{"compound": "Sn2AgSb", "space_group": "P4/mmm, tetragonal", "method": "DFT-LDA", "cell volume [Å³]": 100.2, "number of formula units Z": 1}
{"compound": "BiCdBaH", "space_group": "P4/nmm, tetragonal", "method": "GGA-PBEsol", "unit-cell volume (8 atoms) [Å³]": 200.0, "volume per atom [Å³]": 25.01}
{"compound": "MoTa4Nb", "space_group": "P-1, triclinic", "method": "HSE06 hybrid DFT", "unit cell volume (6 atoms) [Å³]": 105.7}
{"compound": "Ga2Cu4La", "space_group": "I4/mmm, tetragonal", "method": "r2SCAN meta-GGA", "cell volume (Z = 2) [Å³]": 218.3}